DFT results

| compound | symmetry | system | theory | remark | result |
|---|---|---|---|---|---|
| tetragonal W6Mo | I4/mmm | (100) slab, 7.9 Å film | HSE06 | doubtful: the cells may differ in a second way, such as a distortion that only some of them made, so their differences needn't come from the stated change | DOS near E_F (about ±0.2 eV) 0.792 states/eV per atom |
| cubic Zr6Sn2O | Fm-3m | - | SG4 | - | DOS near E_F (about ±0.2 eV) 1.089 states/eV per atom |
| orthorhombic LaCo2Ga5 | Immm | (100) slab, 9.9 Å film | LDA | - | DOS near E_F (about ±0.2 eV) 0.653 states/eV per atom |
| rhombohedral Co4Al3Si | R3 | - | r2SCAN+rVV10 | - | DOS near E_F (about ±0.2 eV) 0.752 states/eV per atom |
| monoclinic HfNi3Si4 | Pm | - | MS2 | - | DOS near E_F (about ±0.2 eV) 0.387 states/eV per atom |
| trigonal BaNaMg2In2 | P-3m1 | - | HSE06 | - | DOS near E_F (about ±0.2 eV) 0.518 states/eV per atom; Voigt–Reuss–Hill shear modulus 16.09 GPa; Hill Young's modulus E_H 40.34 GPa; elastic stiffness constant C11 60.84 GPa; elastic stiffness constant C12 18.45 GPa; elastic stiffness constant C13 12.42 GPa |
| hexagonal Co4ZnGaN2 | P-6m2 | - | r2SCAN | - | DOS near E_F (about ±0.2 eV) 0.426 states/eV per atom; Voigt–Reuss–Hill shear modulus 90.30 GPa; Hill Young's modulus E_H 236.1 GPa; elastic stiffness constant C11 317.6 GPa; elastic stiffness constant C12 149.4 GPa; elastic stiffness constant C13 129.7 GPa |
| TaNb2CN2 | Amm2 | - | LAK | - | DOS near E_F (about ±0.2 eV) 0.458 states/eV per atom |